Simulation summary

According to r²SCAN, the (11-20) surface of La2ZnPtO6 [R-3] (d_slab = 8.5 Å) has a surface ionization potential of 5.7 eV.
According to r²SCAN, AgHgVO4 [C2] has a c-axis hole mass m_h,c of 1.1 m₀, a m*_h,b of 2.6 m₀ and a hole effective mass along a* of 39 m₀.
According to r²SCAN, the (01-12) surface of delafossite YCuO2 [R-3m] has a surface ionization potential of 4.6 eV.
According to PBEsol+DMFT, FeRu3Al4 [P4/mmm] (at the lattice parameters of FeNi3Al4) has a largest persistent d-electron local moment in the paramagnet of 0.713 μB, an instantaneous d-shell moment (maximum over sites) of 1.773 μB and a quasi-particle mass in units of the bare band mass of 1.497.
At the r2SCAN+rVV10 shifted to the HSE06 gap level, C10H10Cl2N2O [P-1] shows a n (λ = 589 nm, E nearly ⊥ bc) of 1.71, a RI (λ = 589 nm, close to the ac-plane normal) of 1.81 and a n(589 nm) at 7° from c of 1.84.
At the r²SCAN level, Ca2Zn10Al [Pnnm] shows a Ca 3d projected DOS at the Fermi level (states/eV per Ca atom) of 0.46, a Zn 3d projected DOS at the Fermi level (states/eV per Zn atom) of 0.006 and an Al 3p projected DOS at the Fermi level (states/eV per Al atom) of 0.28.
According to HSE06, C14H28CoN2O12 [P-1] has a theoretical minimum direct band gap of 4.15 eV.
According to r²SCAN, AgTcF5 [C2/c] has a maximum local spin magnetic moment μ_spin within a sphere of 1.66 μB, a mean spin splitting ⟨ΔE_s⟩ of the filled bands (topmost 1 eV) of 0.025 eV, a mean spin splitting ⟨ΔE_s⟩ of the empty bands (lowest 1 eV) of 0.008 eV and an energy difference E_non-AM − E_AM between the most stable non-altermagnetic and altermagnetic orders of 0.0 meV per magnetic atom.
At the r²SCAN level, PbBi2Ta2O9 [I4/mmm] (at the lattice parameters of BaBi2Ta2O9) shows a median energy of optical transitions of 6.506 eV.
According to r2SCAN+rVV10, Ag2HgSiTe2Se2 [C2] has a theoretical minimum direct band gap of 0.58 eV and a theoretical band gap with SOC of 0.46 eV.
At the strained cells' levels (r2SCAN, without spin-orbit coupling) level, RbBiTe2 [R-3m] shows a deformation potential E_def of the valence band of 1.8 eV.
At the r2SCAN with spin–orbit coupling level, electrons in wollastonite (CaSiO3) [P-1] shows a 600 K Seebeck coefficient when doped to 1e+18 carriers per cubic centimeter of -494 μV/K, a 600 K Seebeck coefficient when doped to 1e+19 carriers per cubic centimeter of -298 μV/K and a 600 K Seebeck coefficient when doped to 1e+20 carriers per cubic centimeter of -124 μV/K.